Computed values

Task: estimate the r2SCAN result for amorphous Y62Ta32Al6 oxide (remark: a learned potential made the glass).
Answer: ε(0) 18.189

Q: What does PBEsol give for fcc Ir (Fm-3m)?
A: The density of states within about 0.4 eV of the Fermi energy is 0.914 states/eV per atom.

Q: What does r2SCAN+DMFT at 600 K with a fixed double counting give for Co2Rh (P6_3/mmc, no. 194)?
A: The magnetic-ion PDOS normalized to the total DOS at the poorer DMFT gap edge (0 when the gap is absent or determined by a wide band) is 0.00 %.

Q: What does r2SCAN give for AgGa2GeSr (Imm2, no. 44)?
A: The real permittivity ε′ at 633 nm is 6.4 and the imaginary dielectric function ε2(633 nm) is 21.